Simulation summary

Within r²SCAN+rVV10, RbTbCdTe3 (space group Cmcm) is found to have an averaged Rb self-IFC of 23 N/m, an averaged Tb self-IFC of 86 N/m, an averaged Cd self-IFC of 84 N/m and an averaged Te self-IFC of 82 N/m.
Within DFT-r2SCAN, rhombohedral YbCuAl₂ (space group R3̄m, No. 166) is found to have an averaged Yb self-IFC of 87 N/m, an averaged Cu self-IFC of 73 N/m and an averaged Al self-IFC of 111 N/m.
hexagonal Ti₂Sn (space group P6₃/mmc, No. 194) was studied in DFT-r2SCAN, where its averaged Ti self-IFC equals 129 N/m and its averaged Sn self-IFC equals 169 N/m.
Within DFT-r2SCAN, orthorhombic Pr₂ZrS₅ (space group Pnma, No. 62) is found to have an averaged Pr self-IFC of 126 N/m, an averaged Zr self-IFC of 177 N/m and an averaged S self-IFC of 115 N/m.
Within DFT-r2SCAN, rutile-type rhodium dioxide is found to have an averaged Rh self-IFC of 549 N/m and an averaged O self-IFC of 281 N/m.
Ga2Se2S (space group Imm2) was studied in r²SCAN+rVV10, where its averaged Ga self-IFC equals 170 N/m, its averaged Se self-IFC equals 139 N/m and its averaged S self-IFC equals 146 N/m.
orthorhombic Zn₂PdO₄ (space group Imma, No. 74) was studied in DFT-r2SCAN, where its averaged Zn self-IFC equals 157 N/m, its averaged Pd self-IFC equals 593 N/m and its averaged O self-IFC equals 217 N/m.
Within r²SCAN+rVV10, monoclinic gallium(II) sulfide (GaS) (space group C2/m, No. 12) is found to have an averaged Ga self-IFC of 169 N/m and an averaged S self-IFC of 143 N/m.
BaAu2SnSe4 (space group I222) was studied in r²SCAN+rVV10, where its averaged Ba self-IFC equals 42 N/m, its averaged Au self-IFC equals 102 N/m, its averaged Sn self-IFC equals 187 N/m and its averaged Se self-IFC equals 116 N/m.
trigonal RbKCd₂P₂ (space group P3̄m1, No. 164) was studied in r²SCAN+rVV10, where its averaged Rb self-IFC equals 30 N/m, its averaged K self-IFC equals 31 N/m, its averaged Cd self-IFC equals 95 N/m and its averaged P self-IFC equals 107 N/m.
Within r²SCAN+U, tetragonal MnTaWO₆ (space group P4₂nm, No. 102) is found to have an averaged Mn self-IFC of 141 N/m, an averaged Ta self-IFC of 439 N/m, an averaged W self-IFC of 506 N/m and an averaged O self-IFC of 223 N/m.
Within DFT-r2SCAN, cubic magnesium nitrate (Mg(NO₃)₂) (space group Pa3̄, No. 205) is found to have an averaged Mg self-IFC of 144 N/m, an averaged N self-IFC of 989 N/m and an averaged O self-IFC of 411 N/m.
Within DFT-r2SCAN, NaAg3S2 (space group Fd-3m) is found to have an averaged Na self-IFC of 31 N/m, an averaged Ag self-IFC of 62 N/m and an averaged S self-IFC of 94 N/m.
Within DFT-r2SCAN, orthorhombic Y₃O₂(SeO₃)₂Cl (space group Pnma, No. 62) is found to have an averaged Y self-IFC of 222 N/m, an averaged Se self-IFC of 558 N/m, an averaged Cl self-IFC of 63 N/m and an averaged O self-IFC of 218 N/m.
orthorhombic Ca₂ZnSb₂ (space group Ibam, No. 72) was studied in r²SCAN+rVV10, where its averaged Ca self-IFC equals 57 N/m, its averaged Zn self-IFC equals 84 N/m and its averaged Sb self-IFC equals 90 N/m.
BaAgBiSe3 (space group P21/m) was studied in r²SCAN+rVV10, where its averaged Ag self-IFC equals 49 N/m, its averaged Ba self-IFC equals 60 N/m, its averaged Bi self-IFC equals 81 N/m and its averaged Se self-IFC equals 73 N/m.